DFT results

HSE06 hybrid DFT predicts that 6H-BaFeO3 (space group P63/mmc) has a maximum absolute site-projected moment within Fe spheres of 3.85 μ_B.

r2SCAN meta-GGA gives CaCuSb2 (space group P4/nmm, tetragonal) a cell volume per atom of 24.0 Å3/atom.

r²SCAN + spin-orbit coupling gives electrons in sodium hexathiohypodiphosphate (space group C2/m, monoclinic) a max. power factor/τ (T = 300 K) of 6.2 ×10¹⁰ W/(m K² s), a max. power factor/τ (T = 600 K) of 16 ×10¹⁰ W/(m K² s) and a max. power factor/τ (T = 900 K) of 23 ×10¹⁰ W/(m K² s).

r²SCAN+rVV10 with HSE06 band edges predicts that the point defect V_Se in In2Se4Te (space group I4/m, tetragonal) (remark: further charges may be stable) has an E(0/+2) - E_VBM of 0.52 eV, an E_CBM - E(0/+2) of 1.53 eV, an E(-2/0) - E_VBM of 1.71 eV and an E_CBM - E(-2/0) of 0.34 eV.

PBE+U predicts that M-type hexaferrite BaFe12O19 has a formation energy per atom of -1.76 eV atom⁻¹.

r²SCAN+U+rVV10 predicts that Br6Li2Mn (space group R-3, rhombohedral) has an effective density of states at the valence band edge at 300 K of 3.2e+19 cm^-3, an energy offset ΔE to the next same-spin valence band of 0.06 eV and an energy separation between the spin-up and spin-down valence-band maxima of 0.14 eV.

r2SCAN meta-GGA gives the neutral point defect V_In in AgInO5Se (space group C2/c, monoclinic) (32-atom supercell) a calculated largest gap near E_F of 0.593 eV and a calculated occupied-unoccupied gap of 0.000 eV.

r2SCAN meta-GGA gives AgF5Zn (space group P-1, triclinic) a formation energy per atom of -1.72 eV atom⁻¹.

HSE06+D3 gives SeOF2 (space group P21/m) a calculated bandgap energy of 5.76 eV.

r2SCAN meta-GGA gives Na2CuP2O7 (space group C2/c) (remark: without LO-TO splitting) a highest phonon wavenumber at q = 0 (without LO–TO splitting) of 1199 1/cm.

HSE06 hybrid DFT gives Br3MgRb (space group P6_3/mmc, hexagonal) a calculated E_g^dir of 5.23 eV and a calculated E_gap with SO coupling of 5.20 eV.

r²SCAN+rVV10 with HSE06 band edges gives the point defect Se_Cd in Ag2CdSe4Si (space group I-42m, tetragonal) (at the chemical potential limit most favorable to the defect) (remark: further charges may be stable) an energy of formation for net charge +2 with the electron chemical potential at the VBM of 1.66 eV, an energy of formation for net charge +1 with the electron chemical potential at the VBM of 1.12 eV, an energy of formation for net charge 0 with the electron chemical potential at the VBM of 0.89 eV, an energy of formation for net charge -1 with the electron chemical potential at the VBM of 1.78 eV and an energy of formation for net charge -2 with the electron chemical potential at the VBM of 2.97 eV.